Computed values

formula; space group; system; functional; remark; result
NiRuIr3; P21/m; -; r²SCAN; -; magnetic moment 0.3 μB/atom
Ir4RhAl5; P4/mmm; (110) surface, 6.3 Å film; rMS-RPBEl; doubtful: it includes the strain energy of another functional's geometry; E_surf 2.2 J/m²